With rev-vdW-DF2, we obtain for 1T-titanium diselenide (space group P-3m1, #164) (+0.75% uniaxial strain along [1-100]) a reflectivity R(λ = 589 nm) of 29.86 %, a real part of the complex refractive index at 589 nm of 2.345, a 589 nm extinction coefficient of 1.478, a real part of the complex refractive index at 193 nm of 0.926 and a 193 nm extinction coefficient of 1.437. When unstrained TiSe2 (P-3m1) is measured, the refractive index is 5.92.
Calculations on ZrNbAl (space group P4/nmm) with SCAN yield a reflectivity R(λ = 589 nm) of 48.52 %, a real part of the complex refractive index at 589 nm of 2.920, a 589 nm extinction coefficient of 2.706, a real part of the complex refractive index at 193 nm of 1.485 and a 193 nm extinction coefficient of 1.846.
Calculations on AlGaIn6N6As2 (space group Cm, #8) with r2SCAN+rVV10 yield a reflectivity R(λ = 589 nm) of 24.63 %, a real part of the complex refractive index at 589 nm of 2.938, a 589 nm extinction coefficient of 0.292, a real part of the complex refractive index at 193 nm of 2.066 and a 193 nm extinction coefficient of 1.681.
Calculations on ordered CdSe0.8Te0.2 (space group I4/mmm, #139) with TASK yield a reflectivity R(λ = 589 nm) of 26.24 %, a real part of the complex refractive index at 589 nm of 3.100, a 589 nm extinction coefficient of 0.043 and a 193 nm extinction coefficient of 1.844.
With TASK, we obtain for Pt5ZnAl2 (space group Cmmm) a reflectivity R(λ = 589 nm) of 56.44 %, a real part of the complex refractive index at 589 nm of 3.628, a 589 nm extinction coefficient of 3.450, a real part of the complex refractive index at 193 nm of 1.765 and a 193 nm extinction coefficient of 1.589.
With GGA-PBEsol, we obtain for TiCo2CuAlGa (space group Pmm2, #25) (Pmm2 order with 0% unlike pairs) a reflectivity R(λ = 589 nm) of 53.96 %, a real part of the complex refractive index at 589 nm of 4.066, a 589 nm extinction coefficient of 3.108, a real part of the complex refractive index at 193 nm of 1.506 and a 193 nm extinction coefficient of 2.399.